Mg2LaBa in No. 123; LDA; ΔE_f: -0.02 eV per atom
PaBa2Rb3S6 in No. 12; r2SCAN+rVV10 shifted to the HSE06 gap; index of refraction at 589 nm for light polarized perpendicular to the ab-plane: 2.08; index of refraction for b-polarized light (589 nm): 2.15; refractive index for 589 nm light polarised parallel to the a-axis: 2.16
interface between Rh(001) and Al-terminated Ti2AlC(0001) (211 MAX type); r2SCAN+rVV10 (remark: this method failed its lab check); work of separation: 5.62 J/m^2; interfacial work of adhesion (bounded above by 2γ of the metal): 5.62 J/m^2; equilibrium contact angle: 34 degrees
Ti3Bi2La2O12 in No. 139, hole transport; HSE06 + spin-orbit coupling; peak thermoelectric power factor per relaxation time at 300 K: 21 ×10¹⁰ W/(m K² s); peak thermoelectric power factor per relaxation time at 600 K: 48 ×10¹⁰ W/(m K² s); peak thermoelectric power factor per relaxation time at 900 K: 61 ×10¹⁰ W/(m K² s)
CrTlAsO6 in No. 5; r2SCAN; N_V (300 K): 5.2e+19 cm^-3; ΔE to next VB (same spin): 0.55 eV; energy separation between the spin-up and spin-down valence-band maxima: 1.22 eV
PtSn3S8 in R-3m, at 300 K; r2SCAN+rVV10; percentage ratio of third-order to harmonic forces under classical thermal sampling: 15; percent of heat-carrying phonon scattering due to four-phonon processes: 4; off-diagonal contribution to lattice thermal conductivity in percent: 1
Zn2Pd2Mg2Sc in No. 12; r2SCAN (remark: metallic, and in good metals electrons carry most of the heat); ratio of bulk modulus to shear modulus: 3.01; longitudinal speed of sound: 4.48 km s⁻¹; transverse elastic wave velocity v_t: 2.15 km s⁻¹; v_m: 2.41 km s⁻¹; θ_Debye: 282 K; glass limit of κ_lat: 0.75 W m-1 K-1
BiAuNa2 in No. 63; HSE06 + spin-orbit coupling; 300 K thermoelectric power (TEP) without doping: 26 μV K⁻¹; 600 K thermoelectric power (TEP) without doping: -22 μV K⁻¹; 900 K thermoelectric power (TEP) without doping: -37 μV K⁻¹
Ga2NiY6 in No. 189; r2SCAN; atomic volume: 25.9 Å³ per atom
Mo2ZrN in No. 129, on the lattice of ZrNb2N; LDA; N(E) within ~0.2 eV of E_F: 0.627 states/eV per atom
IrNd6O12 in No. 148; r2SCAN; calculated density: 7.20 g cm⁻³; energy above the convex hull of competing phases: -7 meV atom⁻¹
Ir3ThB2 in No. 191; r2SCAN; 450 nm reflectance: 47 %; 550 nm reflectance: 55 %; 633 nm reflectance: 57 %; 650 nm reflectance: 57 %
Au2CaSrP2 in No. 44; LDA; ΔE_f: -0.98 eV per atom
V4SrNa2O12 in No. 125; HSE06; calculated minimum direct band gap: 4.58 eV; calculated fundamental gap including spin–orbit effects: 4.58 eV
Pa2SeCl8 in No. 12; r2SCAN+rVV10; EFG tensor eigenvalue V_zz for Pa: -25.7 ×10²¹ V/m²; quadrupole asymmetry parameter for protactinium: 0.58; EFG tensor eigenvalue V_zz for Se: 4.25 ×10²¹ V/m²; quadrupole asymmetry parameter for selenium: 0.13
AlPdSrSi2 in No. 119; r2SCAN; EFG tensor eigenvalue V_zz for Si: 1.92 ×10²¹ V/m²; quadrupole asymmetry parameter for silicon: 0.05
K2Cu3Ge5O14 in P-1; HSE06; maximum absolute local magnetic moment on Cu (atomic-sphere integration): 0.75 μB; maximum absolute local magnetic moment on O (atomic-sphere integration): 0.14 μB
Mn5Ga2Si in I4/mmm; r2SCAN; atomic volume: 12.8 Å³ per atom
CuAgSiSe3 in No. 9, H_i; the study of a defect (r2SCAN+rVV10, against HSE06's band edges); defect formation enthalpy at mid-gap E_F under the growth conditions most favourable to the defect: 1.35 eV
L21 GaFeNi2; r2SCAN; lightness in the CIE L*a*b* color space: 79; a* (CIELAB colour): -3; b*: -2; colour coordinate C* (CIELAB): 4
ZrSc3Ag3Se8 in No. 166; r2SCAN shifted to the HSE06 gap; calculated absorption onset energy minus bandgap: 0.33 eV; threshold energy for direct absorption of 10 per micrometer: 2.48 eV; α_dir(589 nm): 2.5 per μm; ideal solar cell efficiency for a 0.5 μm thick absorber with direct absorption only: 19.5 %
glassy Ge5Sb17Te20Se58; r2SCAN+rVV10 (remark: a learned potential made the glass; this method failed its lab check; its conductivities tend to be low); Allen-Feldman thermal conductivity at 100 K: 0.136 W m-1 K-1; Allen-Feldman thermal conductivity at 150 K: 0.142 W m-1 K-1; Allen-Feldman thermal conductivity at 200 K: 0.145 W m-1 K-1; Allen-Feldman thermal conductivity at 250 K: 0.146 W m-1 K-1; Allen-Feldman thermal conductivity at 400 K: 0.147 W m-1 K-1; Allen-Feldman thermal conductivity at 500 K: 0.147 W m-1 K-1
Ge2SeS in P21/m; r2SCAN+rVV10; EFG tensor eigenvalue V_zz for Se: -11.8 ×10²¹ V/m²; quadrupole asymmetry parameter for selenium: 0.33; EFG tensor eigenvalue V_zz for S: -6.33 ×10²¹ V/m²; quadrupole asymmetry parameter for sulfur: 0.12; absolute value of the nuclear quadrupole coupling constant of sulfur: 10.6 MHz; highest ν_NQR(S): 5.32 MHz
Be5CdSe6 in No. 157; HSE06; ΔE_f: -0.87 eV per atom
trinickel carbide (Ni3C) in No. 167, at 600 K; r2SCAN; percentage ratio of third-order to harmonic forces under classical thermal sampling: 29; percent of heat-carrying phonon scattering due to four-phonon processes: 24; off-diagonal contribution to lattice thermal conductivity in percent: 13
InZnYCa in No. 216; r2SCAN; Y 4d PDOS per atom integrated over occupied states: 2.3; centre of gravity of the occupied Y 4d states with respect to the Fermi energy: -1.92 eV; Zn 3d PDOS per atom integrated over occupied states: 10; centre of gravity of the occupied Zn 3d states with respect to the Fermi energy: -7.37 eV; In 5s PDOS per atom integrated over occupied states: 1.4; centre of gravity of the occupied In 5s states with respect to the Fermi energy: -5.73 eV
Sr4As2ClBr in No. 2, P2/m order; HSE06; atomic volume: 32.5 Å³ per atom
Cu2CdI4 in P-42m; r2SCAN+rVV10; mean Bader effective charge Q_B of Cu: 0.38 e; mean Bader effective charge Q_B of Cd: 0.80 e; mean Bader effective charge Q_B of I: -0.39 e
Mo6PbO12 in No. 148; r2SCAN; shear modulus: 58 GPa; E: 145 GPa
glassy La20Al20O60 (at.%), W_Al; HSE06 (remark: this method missed its lab check; a learned potential made the glass); site-to-site standard deviation of the vertical transition level (0 → -1) relative to the valence band maximum: 0.24 eV; site-to-site standard deviation of the vertical transition level (-1 → 0) relative to the valence band maximum: 0.25 eV
AlMgLa3S7 in No. 173, V_Mg, in the growth that favours it most; r2SCAN with HSE06 band edges (remark: further charges may be stable); formation energy at the VBM for charge state +2: 0.59 eV; formation energy at the VBM for charge state 0: 1.65 eV; formation energy at the VBM for charge state -2: 2.96 eV
Na3Ca2EuBiSb2 in Amm2; r2SCAN+rVV10; electron effective mass along a: 0.11 m0; electron m* (∥ c): 0.68 m0; electron effective mass along [010]: 0.99 m0